HfNbPd in P4/nmm by r2SCAN -> elastic constant C11 219 GPa, elastic constant C12 113 GPa, elastic constant C13 120 GPa, elastic constant C33 249 GPa, elastic constant C44 40.6 GPa, elastic constant C66 85.7 GPa
Ca8SeSTe6 in Pmm2 by PBEsol -> S-wave velocity of the polycrystalline material 1.521 km/s, θD from elastic constants 154.9 K
ThCoSb in F-43m, temperature: 900, bands: hse06, carriers: holes, doping: 19 by AMSET without the carriers' screening of phonons (r2SCAN's bands fitted to HSE06's, with spin-orbit coupling) -> Seebeck coefficient calculated with AMSET at 900 K and a hole concentration of 10¹⁹ cm⁻³ 590 μV K⁻¹, maximum p-type power factor at 900 K from AMSET 63.9 μW/(cm K²), doping-optimised p-type AMSET power factor along the most favourable axis at 900 K 63.9 μW/(cm K²), best-to-worst-axis S²σ ratio at 900 K from AMSET, at the hole concentration that maximises the best-axis S²σ 1.0, ZT_max (p-type, T = 900 K, κph assumed) 2.39
TbFeGe in P4/nmm by r2SCAN (remark: 4f moments left out) -> total magnetic moment per atom 0.92 μB per atom
Sr2PdPt3Ge4 in P-4m2 by r2SCAN -> atomic volume 19.7 Å^3/atom
AgSeF5 in Cc, electrons by r2SCAN+SOC -> thermopower S with 1e+18 carriers/cm³ at 600 K -691 μV K⁻¹, thermopower S with 1e+19 carriers/cm³ at 600 K -493 μV K⁻¹, thermopower S with 1e+20 carriers/cm³ at 600 K -297 μV K⁻¹, thermopower S with 1e+21 carriers/cm³ at 600 K -120 μV K⁻¹
ZnCdSn2O6 in R3 by PBEsol (remark: doubtful) -> static dielectric constant κ 15.9
Mn3Pd in P6_3/mmc, double counting: fixed, kelvin: 600 by PBEsol+DMFT at 600 K with a fixed double counting, paramagnetic -> DMFT bandgap Eg in the PM phase 0.0 eV, largest long-lived local moment of the paramagnet along a single axis from dynamical mean-field theory 3.70 μ_B, largest single-axis instantaneous local moment from dynamical mean-field theory 3.79 μ_B
RhIrSn4 in P4/mmm by r2SCAN -> shear modulus G 35.5 GPa, Young modulus 97.0 GPa, negative ratio of transverse to axial strain 0.37, D_calc 9.96 g/cm3, bulk modulus under hydrostatic loading 122 GPa, universal anisotropy factor AU 0.04
SrPt8P2 in C2/m by r2SCAN -> CIELAB lightness L* 79, a* value 1, b* (CIELAB color) 3, C* (CIELAB color) 4
La3Rh4P4 in Immm by r2SCAN -> density of states at the Fermi energy 0.38 per eV per atom
CaLa2SnO6 in R-3 by r2SCANh -> formation energy from the elements -3.10 eV/atom
Ba2ZrO4 (001)/Sr3As4 (110) junction by r2SCAN+rVV10 with HSE06 band edges -> valence-band offset (Ba2ZrO4 minus Sr3As4) -2.14 eV, conduction-band offset (Ba2ZrO4 minus Sr3As4) 1.34 eV
BaAgP3O9 in P2_12_12_1 by r2SCAN -> Kurtz–Perry effective second-harmonic generation coefficient dKP 0.10 pm/V, d_max for E(2ω) ∥ E(ω) 0.13 pm/V, Miller's delta 0.020 pm/V
C16H6O8Pb2 in C2/m, N(O) defect, on the 8j site with fractional coordinates 0.2, 0.19, 0.79 by r2SCAN+rVV10 with HSE06 band edges -> number of unpaired electrons (q = 0) 1, number of unpaired electrons (q = -1) 0.00
RbK2ZnF6 in P2_1/c by HSE06 -> theoretical lowest direct bandgap 1.17 eV